DFT results

With r²SCAN, we obtain for ErTl [No. 221] a cell volume of 52.26 Å³, a number of formula units Z of 1 and a volume per atom of 26.13 Å³.

Calculations on Sc2TaNbN4 [No. 187] with PET-OMat-S (machine-learned potential) yield a volume of the conventional unit cell of 87.53 Å³, a number of formula units Z of 1 and a volume per atom of 10.94 Å³.